First-principles data

r2SCAN+rVV10 run on Ba11Cd6Sb12 (space group No. 12) finished: volume of the unit cell (Z = 2) = 2094 Å³
AM05 run on CuAuSn2Sb2 (space group No. 115) finished: unit cell volume = 143.8 Å³, number of formula units Z = 1
r²SCAN run on Ta7Pb2C6 (space group No. 164) finished: cell volume (Z = 1) = 213.6 Å³
GGA-PBE run on TaTiCo6Al4 (space group No. 25) finished: cell volume (Z = 1) = 150.0 Å³
GGA-PBEsol run on sulvanite-type Cu3TaS4 finished: unit cell volume = 159.6 Å³, number of atoms in the cell = 8, volume per atom = 19.95 Å³
r2SCAN+rVV10 run on Mg2Sc2Te5 (space group No. 123) finished: cell volume V (Z = 1) = 254.2 Å³
rSCAN run on LuGa3Al2P6 (space group No. 156) finished: conventional cell volume (Z = 1) = 259.9 Å³
r2SCAN+D3(BJ)-ATM run on C4H9NO2S (space group P-1) finished: volume of the conventional unit cell = 290.8 Å³, number of atoms in the cell = 34
r²SCAN run on ScTiNO2 (space group No. 74) finished: cell volume = 214.4 Å³, number of atoms in the cell = 20
r²SCAN run on La2Rh4SnP3 (space group No. 115) finished: unit cell volume = 180.1 Å³, number of atoms in the cell = 10, volume per atom = 18.01 Å³
r²SCAN run on MgPd2O3 (space group No. 71) finished: unit cell volume = 128.7 Å³, number of formula units Z = 2, volume per atom = 10.73 Å³
PET-MAD-S 1.6 (machine-learned potential) run on Li2MgSn (space group No. 194) finished: unit cell volume (8 atoms) = 172.8 Å³